AgCu7O4 (P2/m); WC; calculated min. direct gap: 0.549 eV
lead tin titanium oxide (Pb2SnTiO6) (R3m), +1.6% strain applied along the [0001] axis; HSE06 hybrid DFT; calculated min. direct gap: 4.112 eV
indium aluminum antimonide (InAl2Sb3) (P1); r²SCAN0; calculated min. direct gap: 2.464 eV
YBi2O4Cl (P4/mmm); revTPSS; calculated min. direct gap: 1.631 eV
Al5P4As (I-4), (100)-oriented surface, d_slab = 17.4 Å; PBE+D3(BJ); calculated min. direct gap: 1.050 eV
wurtzite AlN (P63mc), -3% uniaxial strain along [1-100]; HSE06@PBE; calculated min. direct gap: 5.711 eV [measured: unstrained AlN (2H, P63mc): band gap = 6.2 eV (direct)]
hafnium zirconium tin sulfide (HfZrSnS6), isolated sheet; HSE06 hybrid DFT; calculated min. direct gap: 2.005 eV
calcium zirconium tin oxide (Ca2ZrSnO6) (Pmm2); HSE06@PBE; calculated min. direct gap: 4.767 eV